At the r2SCAN+U level, 1:2 ordered perovskite Nb₂NiBa₃O₉ shows a percent expansion of the a axis for 1% volume expansion of 0.34 and a percentage change in lattice constant c for a volume change of 1% of 0.33.
At the r²SCAN level, 211 MAX phase AlV₂C shows a percent expansion of the a axis for 1% volume expansion of 0.34 and a percentage change in lattice constant c for a volume change of 1% of 0.31.
At the r²SCAN level, RhBaGe₃ (I4mm) shows a percent expansion of the a axis for 1% volume expansion of 0.34 and a percentage change in lattice constant c for a volume change of 1% of 0.32.
At the r2SCAN+rVV10 level, GeAs₄Te₇ (P3̄m1) shows a percent expansion of the a axis for 1% volume expansion of 0.13 and a percentage change in lattice constant c for a volume change of 1% of 0.75.
At the r²SCAN level, tetragonal Cr₅Si₃ (remark: In frozen waves, with the same functional and other k-points, the mode nearest to the one at 97 cm⁻¹ lies at 126, so that frequency is doubtful) shows a percent expansion of the a axis for 1% volume expansion of 0.32 and a percentage change in lattice constant c for a volume change of 1% of 0.36.
At the r²SCAN level, Mo₂C (P3̄1m) shows a percent expansion of the a axis for 1% volume expansion of 0.35 and a percentage change in lattice constant c for a volume change of 1% of 0.31.
According to r2SCAN+rVV10, Cu2HgSnTe3S (Cm) has a percent expansion of the a axis for 1% volume expansion of 0.36, a per cent change in b-axis length for a unit-cell volume change of 1 per cent of 0.33 and a percentage change in lattice constant c for a volume change of 1% of 0.32.
At the r2SCAN+rVV10 level, Ca₅As₃ (P6₃/mcm) shows a percent expansion of the a axis for 1% volume expansion of 0.21 and a percentage change in lattice constant c for a volume change of 1% of 0.58.
According to r2SCAN+U, Fe₂P₂O₇ (P2₁/c) has a percent expansion of the a axis for 1% volume expansion of 0.36, a per cent change in b-axis length for a unit-cell volume change of 1 per cent of 0.02 and a percentage change in lattice constant c for a volume change of 1% of 0.66.